Calculations on a Zr interstitial in pyrochlore La2Zr2O7 (under the most favorable growth conditions for the defect) with r²SCAN with HSE06 band edges (remark: further charges may be stable) yield a formation energy with Fermi level at valence band top (charge +4) of -12.76 eV, a formation energy with Fermi level at valence band top (charge +3) of -8.91 eV, a formation energy with Fermi level at valence band top (charge +2) of -5.05 eV, a formation energy with Fermi level at valence band top (charge +1) of -0.44 eV, a formation energy with Fermi level at valence band top (charge 0) of 3.84 eV and a formation energy with Fermi level at valence band top (charge -1) of 8.24 eV.
With r²SCAN with HSE06 band edges, we obtain for C on O's site in Sc2WO6 (space group P42/mnm) (site 8j at 0.31 0.31 0.35, in the growth that favours it most) (remark: further charges may be stable) a formation energy with Fermi level at valence band top (charge +4) of -5.25 eV, a formation energy with Fermi level at valence band top (charge +3) of -2.90 eV, a formation energy with Fermi level at valence band top (charge +1) of 2.71 eV, a formation energy with Fermi level at valence band top (charge 0) of 5.23 eV and a formation energy with Fermi level at valence band top (charge -1) of 7.84 eV.
With r²SCAN+rVV10 with HSE06 band edges, we obtain for a Se vacancy in P6 Sb4 Se18 (space group P21/c) (4e site, x = 0.13, y = 0.15, z = 0.06, in the growth limit that most favours the defect) a formation energy with Fermi level at valence band top (charge +2) of -0.19 eV, a formation energy with Fermi level at valence band top (charge +1) of 0.31 eV, a formation energy with Fermi level at valence band top (charge 0) of 0.58 eV, a formation energy with Fermi level at valence band top (charge -1) of 2.45 eV and a formation energy with Fermi level at valence band top (charge -2) of 4.05 eV.
Calculations on a Ni-for-vanadium substitution in F1 O5 Se1 Sr1 V1 (space group Pbca) (under the most favorable growth conditions for the defect) with r²SCAN with HSE06 band edges (remark: further charges may be stable) yield a formation energy with Fermi level at valence band top (charge -3) of 13.27 eV.
With r²SCAN with HSE06 band edges, we obtain for a Sc interstitial in O6 Sc3 Y1 (space group P21/m) (under the most favorable growth conditions for the defect) (remark: further charges may be stable) a formation energy with Fermi level at valence band top (charge +3) of -8.23 eV and a formation energy with Fermi level at valence band top (charge +2) of -4.92 eV.
With r²SCAN+rVV10 with HSE06 band edges, we obtain for Sb vacancy in SrCuSb (space group P63/mmc) (in the growth that favours it most) (remark: further charges may be stable) a formation energy with Fermi level at valence band top (charge +2) of 3.97 eV, a formation energy with Fermi level at valence band top (charge +1) of 3.06 eV and a formation energy with Fermi level at valence band top (charge 0) of 3.44 eV.
With r²SCAN+rVV10 with HSE06 band edges, we obtain for an As interstitial in CaAl2Si2-type BaMg2As2 (under the most favorable growth conditions for the defect) (remark: further charges may be stable) a formation energy with Fermi level at valence band top (charge -3) of 7.10 eV.
Calculations on N on O's site in K4Ru2OCl10 (space group I4/mmm) (in equilibrium with the phases into which the crystal would decompose) with r²SCAN+rVV10 with HSE06 band edges yield a formation energy with Fermi level at valence band top (charge -1) of 2.19 eV.
Calculations on an O vacancy in O8 Pb2 Ti3 (space group C2/m) (lattice site 8j, frac. coords. 0.09 0.23 0.89, grown under conditions where the defect forms most readily) with r²SCAN+rVV10 with HSE06 band edges (remark: further charges may be stable) yield a formation energy with Fermi level at valence band top (charge +2) of -2.33 eV and a formation energy with Fermi level at valence band top (charge 0) of 2.30 eV.
With r²SCAN with HSE06 band edges, we obtain for Zn on Si's site in 3C-SiC (space group F-43m) (in the growth that favours it most) (remark: further charges may be stable) a formation energy with Fermi level at valence band top (charge -1) of 5.12 eV and a formation energy with Fermi level at valence band top (charge -2) of 6.68 eV.
With r²SCAN with HSE06 band edges, we obtain for a F-for-O substitution in fergusonite YNbO4 (Wyckoff position 8f (0.16, 0.29, 0.66), at the chemical potential limit most favorable to the defect) (remark: further charges may be stable) a formation energy with Fermi level at valence band top (charge +1) of -3.11 eV, a formation energy with Fermi level at valence band top (charge 0) of 0.96 eV and a formation energy with Fermi level at valence band top (charge -1) of 5.54 eV.
Calculations on a Sc vacancy in I1 Li2 O6 Sc1 (space group R3) (in equilibrium with the competing phases the host would decompose into) with r²SCAN with HSE06 band edges yield a formation energy with Fermi level at valence band top (charge +1) of 2.90 eV, a formation energy with Fermi level at valence band top (charge 0) of 4.70 eV, a formation energy with Fermi level at valence band top (charge -2) of 7.57 eV and a formation energy with Fermi level at valence band top (charge -3) of 9.35 eV.
Calculations on a S-for-N substitution in Ba1 N8 O1 Si6 (space group Imm2) (growth environment most conducive to this defect, lattice site 4c (0.23, 0, 0.44)) with r²SCAN with HSE06 band edges yield a formation energy with Fermi level at valence band top (charge 0) of 4.15 eV and a formation energy with Fermi level at valence band top (charge -1) of 8.28 eV.
Calculations on a Li interstitial in Cs1 Li1 O4 S1 (space group Pnma) (under the most favorable growth conditions for the defect) with r²SCAN with HSE06 band edges (remark: further charges may be stable; The perfect crystal gains by a distortion that a defect or a carrier set off in another calculation, so it is probably unstable at 0 K, and these numbers are for the undistorted form) yield a formation energy with Fermi level at valence band top (charge +1) of -2.91 eV and a formation energy with Fermi level at valence band top (charge 0) of 2.75 eV.
Calculations on F on O's site in NbOF3 (space group Cmcm) (in the growth that favours it most) with r²SCAN+rVV10 with HSE06 band edges (remark: further charges may be stable; Its formation energy is below zero at every Fermi level, so either the crystal takes up this defect in bulk, or a competing phase that would limit it isn't listed) yield a formation energy with Fermi level at valence band top (charge +1) of -4.19 eV.
With r²SCAN+rVV10 with HSE06 band edges, we obtain for Cd on Zn's site in Cd4ZnSe5 (space group R3m) (in the growth that favours it most) (remark: Its formation energy is below zero at every Fermi level, so either the crystal takes up this defect in bulk, or a competing phase that would limit it isn't listed) a formation energy with Fermi level at valence band top (charge 0) of -0.24 eV.
With r²SCAN with HSE06 band edges, we obtain for a Sn-for-Bi substitution in Bi1 O3 Sc1 (space group C2/c) (under the most favorable growth conditions for the defect) a formation energy with Fermi level at valence band top (charge 0) of 2.05 eV and a formation energy with Fermi level at valence band top (charge -1) of 4.05 eV.
Calculations on a Zn vacancy in Be1 N4 Si2 Zn1 (space group I-4) (under the most favorable growth conditions for the defect) with r²SCAN with HSE06 band edges yield a formation energy with Fermi level at valence band top (charge +4) of 3.79 eV, a formation energy with Fermi level at valence band top (charge +2) of 4.54 eV, a formation energy with Fermi level at valence band top (charge -1) of 6.49 eV and a formation energy with Fermi level at valence band top (charge -2) of 8.69 eV.
Calculations on a W interstitial in I-Cu2WS4 (under the most favorable growth conditions for the defect) with r²SCAN+rVV10 with HSE06 band edges yield a formation energy with Fermi level at valence band top (charge 0) of 5.72 eV and a formation energy with Fermi level at valence band top (charge -1) of 7.34 eV.
Calculations on a Si vacancy in hexagonal WSi2 (under the most favorable growth conditions for the defect) with r²SCAN with HSE06 band edges (remark: further charges may be stable) yield a formation energy with Fermi level at valence band top (charge -4) of 0.07 eV.
With r²SCAN with HSE06 band edges, we obtain for interstitial H in Ba4PtTi2O10 (space group Cmce) (in the growth that favours it most) a formation energy with Fermi level at valence band top (charge +1) of -0.94 eV, a formation energy with Fermi level at valence band top (charge 0) of 1.66 eV and a formation energy with Fermi level at valence band top (charge -1) of 4.67 eV.
Calculations on a Ti-for-Zr substitution in O2 Zr1 (space group Pca21) (under the most favorable growth conditions for the defect) with r²SCAN with HSE06 band edges yield a formation energy with Fermi level at valence band top (charge -1) of 4.72 eV and a formation energy with Fermi level at valence band top (charge -2) of 9.56 eV.
Calculations on an Al interstitial in Al3 As5 Ba3 (space group R-3c) (under the most favorable growth conditions for the defect) with r²SCAN+rVV10 with HSE06 band edges yield a formation energy with Fermi level at valence band top (charge +3) of -0.33 eV, a formation energy with Fermi level at valence band top (charge +2) of 0.12 eV, a formation energy with Fermi level at valence band top (charge +1) of 0.70 eV and a formation energy with Fermi level at valence band top (charge 0) of 2.08 eV.
Calculations on a C-for-Si substitution in Na1 Si1 (space group C2/c) (Wyckoff position 8f (0.06, 0.2, 0.69), at the chemical potential limit most favorable to the defect) with r²SCAN with HSE06 band edges yield a formation energy with Fermi level at valence band top (charge +2) of 2.53 eV, a formation energy with Fermi level at valence band top (charge +1) of 2.30 eV, a formation energy with Fermi level at valence band top (charge 0) of 2.20 eV, a formation energy with Fermi level at valence band top (charge -1) of 4.04 eV and a formation energy with Fermi level at valence band top (charge -2) of 6.16 eV.